Zn$_3$AuMg$_2$ (space group R-3m) | r2SCAN meta-GGA | cell volume (hexagonal axes, Z = 3): 297.6 Å³ | volume per atom: 16.53 Å³
AgPd$_4$Ca$_5$ (space group P4/mmm) | MACE-MPA-0 (machine-learned potential) | cell volume: 226.3 Å³ | number of atoms in the cell: 10
Ti$_3$ScC$_4$ (space group Pm-3m) | r2SCAN meta-GGA | cell volume: 85.44 Å³ | number of atoms in the cell: 8
Tl2Pb3Se4 (space group P-3m1) | r2SCAN+rVV10 | cell volume (Z = 1): 267.7 Å³ | volume per atom: 29.74 Å³
ZrS$_2$ (space group R-3m) | HSE06+D3 | cell volume (hexagonal axes, 9 atoms): 213.7 Å³ | volume per atom: 23.75 Å³
WTa$_2$Ge$_2$ (space group P4/mbm) | HSE06 hybrid DFT | cell volume (10 atoms): 159.9 Å³
Tc$_2$Mo$_2$NbTaTi (space group R3m) | r2SCAN meta-GGA | cell volume (hexagonal axes): 333.5 Å³ | number of formula units Z: 3
GeBi$_2$Se$_2$Te$_2$ (space group R-3m) | PET-MAD-S 1.6 (machine-learned potential) | cell volume (hexagonal axes, Z = 3): 600.2 Å³ | volume per atom: 28.58 Å³